Calculated properties

crystal & symmetry & system & theory & result \\
\hline
MnIBr & Pmn21 & - & r2SCAN & maximum local magnetic moment 4.47 μB; saturation magnetization 0.00 T; E(lowest non-FM order) − E(FM) -41 meV per magnetic atom \\
defect chalcopyrite ZnGa2Se4 & I-4 & -1% biaxial strain in the (001) plane & PBEsol & effective mass of electrons 0.13 m_e \\